Calculated properties

MgCd5Se3Te3 (space group P3m1) / PET-OMat-S (machine-learned potential) / cell volume V (12 atoms): 391.0 Å³
Rb2(NH2)Cl (space group R-3m) / r²SCAN+rVV10 / cell volume V (hexagonal axes, 36 atoms): 779.4 Å³
In6P5As (space group Cm) / GFN1-xTB (tight binding) / unit-cell volume: 666.7 Å³ / number of formula units Z: 2 / volume per atom: 27.78 Å³
MgTaCo2 (space group P4/mmm) / HSE06 (remark: doubtful) / volume of the conventional unit cell (Z = 1): 60.25 Å³
TiCrC2 (space group R-3m) / PBEsol / cell volume (hexagonal axes): 107.2 Å³ / number of formula units Z: 3
SnCoZr2Ge3 (space group Cmcm) / PBE / unit cell volume (28 atoms): 511.6 Å³ / volume per atom: 18.27 Å³
Hg2SSe (space group P3m1) / PET-OMat-S+D3(BJ) (machine-learned potential) / unit cell volume: 110.9 Å³ / number of atoms in the cell: 4 / volume per atom: 27.73 Å³
CaGe2O5 (space group P-1) / r2SCAN / cell volume (16 atoms): 182.7 Å³
U4Zr5C9 (space group I4/mmm) / r2SCAN / volume of the conventional unit cell: 508.0 Å³ / number of atoms in the cell: 36
Hg3Cd5S5Se3 (space group P3m1) / r2SCAN / unit cell volume: 430.2 Å³ / number of atoms in the cell: 16
InAl2PAs2 (space group Cm) / PET-OMat-S (machine-learned potential) / cell volume V: 291.9 Å³ / number of atoms in the cell: 12
Sr2NCl (space group R-3m) / r2SCAN / volume of the conventional unit cell (hexagonal axes): 276.4 Å³ / number of atoms in the cell: 12
Heusler LiAg2Sn / PBEsol / cell volume V: 280.7 Å³ / number of atoms in the cell: 16
MgHgZn2Te4 (space group Amm2) / PBEsol / unit cell volume: 491.6 Å³ / number of formula units Z: 2
Pd (space group Fm-3m) / PET-OMAD-S (machine-learned potential) / unit cell volume (4 atoms): 58.14 Å³ / volume per atom: 14.54 Å³
VSbF8 (space group P-1) / r²SCAN+rVV10 / unit cell volume (Z = 4): 547.2 Å³
In2Pb (space group C2/m) / PBEsol / cell volume V (Z = 4): 326.7 Å³ / volume per atom: 27.23 Å³
Ge3S2Se4 (space group P-3m1) / rev-vdW-DF2 / volume of the conventional unit cell: 197.5 Å³ / number of atoms in the cell: 9 / volume per atom: 21.95 Å³
TmMgZn (space group P-62m) / PBE / conventional cell volume: 198.7 Å³ / number of atoms in the cell: 9
La5Ga3 (space group I4/mcm) / r2SCAN / cell volume V: 957.4 Å³ / number of formula units Z: 4 / volume per atom: 29.92 Å³
Zr4Fe4Si5P2 (space group I4/mmm) / PBE / volume of the conventional unit cell: 844.2 Å³ / number of formula units Z: 4
Pt9GaAl2 (space group P4/mmm) / r2SCAN / unit cell volume: 177.4 Å³ / number of atoms in the cell: 12
Hf3B4 (space group Immm) / PET-OMAD-S (machine-learned potential) / cell volume V (14 atoms): 159.8 Å³ / volume per atom: 11.41 Å³
SbNS2Cl6 (space group Immm) / PBEsol+D3 / volume of the conventional unit cell: 488.9 Å³ / number of formula units Z: 2
RbPbI2Br (space group P4/mmm) / PBE / conventional cell volume: 244.6 Å³ / number of atoms in the cell: 5
LaYB4C4 (space group P4/m) / PBE / cell volume (10 atoms): 110.2 Å³
LaYCu2O4 (space group P-3m1) / AM05 / volume of the conventional unit cell (8 atoms): 133.4 Å³
V4AsCl5 (space group C2/m) / r2SCAN / volume of the unit cell: 411.0 Å³ / number of formula units Z: 2
CoFeAl4 (space group P4/mmm) / r2SCAN (remark: doubtful) / conventional cell volume (Z = 1): 75.37 Å³ / volume per atom: 12.56 Å³
Ni3Ag2PtCu9 (space group Cm) / PET-OMat-S (machine-learned potential) / unit-cell volume: 383.8 Å³ / number of formula units Z: 2
CsSe (space group Immm) / r2SCAN / unit-cell volume (8 atoms): 391.0 Å³
Ir4SeS3F4 (space group R3m) / vdW-DF3-opt1 / unit-cell volume (hexagonal axes): 580.9 Å³ / number of formula units Z: 3